LuCuSn (P63/mmc) by PBEsol => density of electronic states g(E) within roughly 0.2 eV on either side of the Fermi level 0.394 states/eV per atom
antimony oxysulfide (Sb$_{2}$OS$_{2}$) (P$\bar{1}$) by r2SCAN+rVV10 => lattice thermal conductivity along the a axis at room temperature from the Boltzmann transport equation with r2SCAN 1.37 W/mK, phonon thermal conductivity along b at room temperature from r²SCAN Boltzmann transport calculations 4.30 W/mK, phonon thermal conductivity along the c axis at room temperature from r2SCAN Boltzmann transport calculations 1.14 W/mK, thermal-conductivity-weighted median phonon mean free path at room temperature from r2SCAN BTE calculations 20.9 nm, direction-averaged phonon thermal conductivity of the isotopically pure crystal at room temperature from the Boltzmann transport equation with r2SCAN 2.13 W/mK, proportion of heat-carrying phonon scattering due to four-phonon interactions in an r2SCAN BTE calculation at room temperature 12.0 %
SrZnMnSe$_{3}$ (Cmcm) by r²SCAN => mean atoms-in-molecules (AIM) basin volume for Sr 19.6 Å³, mean atoms-in-molecules (AIM) basin volume for Zn 13.0 Å³, mean atoms-in-molecules (AIM) basin volume for Mn 12.9 Å³, mean atoms-in-molecules (AIM) basin volume for Se 32.3 Å³
DyAl3Cl12 (P3112), O on Cl's site, site 6c at 0.28 0.13 0.38 by HSE06 (remark: 4f levels left out) => E(+/0) - E$_{VBM}$ 0.55 eV, E$_{CBM}$ - E(+/0) 5.15 eV, E(0/-) - E$_{VBM}$ 1.12 eV, E$_{CBM}$ - E(0/-) 4.58 eV
Zr$_{2}$Fe$_{15}$Al$_{2}$ (R$\bar{3}$m) by r²SCAN => principal EFG component V$_{zz}$ at the Zr site 6.65 ×10²¹ V/m², η of the EFG at Zr 0.00, size of the Zr NMR quadrupolar coupling C$_{Q}$ 28.3 MHz, highest nuclear quadrupole resonance frequency of zirconium 8.49 MHz, principal EFG component V$_{zz}$ at the Al site 0.98 ×10²¹ V/m², η of the EFG at Al 0.00
Ga4Al2P3As3 (P-4m2) by evGW@r2SCAN => calculated electronic band gap 2.01 eV
Y$_{2}$Pd$_{3}$Al$_{9}$ (C2/c) by r²SCAN => C$_{11}$ 221 GPa, C$_{12}$ 73.9 GPa, C$_{13}$ 62.4 GPa, C$_{22}$ 225 GPa, C$_{23}$ 57.4 GPa, C$_{33}$ 184 GPa
BiMgIrO6 (P-31c) by r²SCAN => energy above the hull (EAH) 67 meV per atom, cohesion energy 4.44 eV atom⁻¹, volumetric mass density 8.03 g/cm3, formation energy E$_{f}$ calculated with spin–orbit coupling (SOC) -1.264 eV atom⁻¹
V$_{2}$W$_{3}$O$_{12}$ (Pbcn) by r2SCAN+U => net spin moment 0.00 μB/atom
BaSnO3 (R-3) by r²SCAN => C$_{11}$ 198 GPa, C$_{12}$ 106 GPa, C$_{13}$ 60.6 GPa, C$_{33}$ 126 GPa, C$_{44}$ 36.8 GPa, C$_{14}$ 8.8 GPa
AgTa$_{3}$O$_{8}$ (Ibam), at 600 K by r²SCAN => frequency below which phonons contribute 50% of κ$_{L}$ in 100 nm grains 138 cm^-1, frequency below which phonons contribute 90% of κ$_{L}$ in 100 nm grains 711 cm^-1
KAuS$_{5}$ (Ibam) by r2SCAN + spin-orbit coupling => energy separation of the spin-split valence bands 0.00 meV, linear-in-k valence-band spin-splitting parameter 0.00 eV Å, spin-orbit-induced spin splitting in the conduction band 0.00 meV, linear spin-splitting coefficient of the conduction band 0.00 eV Å
HfTa(AsO4)3 (R3c) by r²SCAN => calculated electronic band gap 4.56 eV
AgZn$_{2}$InS$_{4}$ (I$\bar{4}$2m) by r²SCAN => frequency of the lowest Γ-point optical mode (negative values denote imaginary frequencies) 55.61 cm^-1
Rb2IF7 (C2/c) by r²SCAN => formation energy -2.24 eV atom⁻¹
mückeite (BiCuNiS$_{3}$) by r²SCAN => G 24.9 GPa, elastic modulus 65.9 GPa, ν 0.32, volumetric mass density 6.19 g/cm3, inverse volume compressibility 60.1 GPa, universal anisotropic index 0.71 [measured: density = 6.07 g/cm³ (mückeite)]